## orthorhombic Zn2Cu3La in No. 63
r²SCAN results
unit cell volume (24 atoms): 403.9 Å³

## tetragonal InTaHf2C in No. 123
SCAN results
unit cell volume (5 atoms): 86.33 Å³
volume per atom: 17.27 Å³

## tetragonal AuNi2Fe in No. 139
r²SCAN results
unit cell volume (8 atoms): 101.2 Å³

## SnSi2Ge in R3m
RPBE results
unit cell volume (hexagonal axes): 308.0 Å³
number of formula units Z: 3

## RbFeSi2O6 in Fdd2
GGA-PBE results
unit cell volume: 1388 Å³
number of formula units Z: 8

## tetragonal SnAg2MgSe4 in No. 121
PET-OMAD-S (machine-learned potential) results
unit cell volume (Z = 2): 427.4 Å³
volume per atom: 26.71 Å³

## TaNbO5 in Cm
GGA-PBE results
unit cell volume: 256.6 Å³
number of formula units Z: 2

## rhombohedral CdMg6S7 in No. 166
GGA-PBE results
unit cell volume (hexagonal axes): 767.1 Å³
number of formula units Z: 3

## La8Te in P-62m
PET-OMAD-S (machine-learned potential) results
unit cell volume (Z = 1): 305.7 Å³
volume per atom: 33.97 Å³

## RhMo2Te4 in P1
r²SCAN+rVV10 results
unit cell volume: 353.9 Å³
number of formula units Z: 2

## orthorhombic CuAsSe in No. 62
r²SCAN results
unit cell volume (12 atoms): 257.2 Å³

## tetragonal ZrNiGeAs in No. 129
PET-OMat-S (machine-learned potential) results
unit cell volume (Z = 2): 130.1 Å³
volume per atom: 16.27 Å³

## cubic Ir3Ni in No. 221
SevenNet-l3i5 (machine-learned potential) results
unit cell volume: 54.53 Å³
number of atoms in the cell: 4
volume per atom: 13.63 Å³

## orthorhombic GaNiSe2 in No. 43
GGA-PBEsol results
unit cell volume: 660.2 Å³
number of formula units Z: 8

## orthorhombic Al2Ta in No. 59
optPBE-vdW results
unit cell volume (6 atoms): 103.5 Å³

## Heusler SnPd2Sc
r²SCAN results
unit cell volume (16 atoms): 279.6 Å³
volume per atom: 17.48 Å³

## rhombohedral GaIn3O6 in No. 146
PET-OMAD-S (machine-learned potential) results
unit cell volume (hexagonal axes): 358.1 Å³
number of formula units Z: 3

## cubic WBe3N4 in No. 215
r²SCAN results
unit cell volume: 71.44 Å³
number of atoms in the cell: 8

## monoclinic Cs2Mo3O19P5 in No. 11
r²SCAN+U results
unit cell volume (Z = 2): 894.9 Å³
volume per atom: 15.43 Å³

## Pd in Im-3m
HSE06 results
unit cell volume (2 atoms): 30.09 Å³

## orthorhombic VScSi2 in No. 31
LDA results
unit cell volume: 117.2 Å³
number of atoms in the cell: 8

## MnIr8 in I4/mmm
MACE-MPA-0 (machine-learned potential) results
unit cell volume (Z = 2): 256.2 Å³

## trigonal In2Ti4CO in No. 164
PET-OMat-S (machine-learned potential) results
unit cell volume: 119.9 Å³
number of formula units Z: 1

## NbZr3O8 in Pmm2
GGA-PBE results
unit cell volume (12 atoms): 137.5 Å³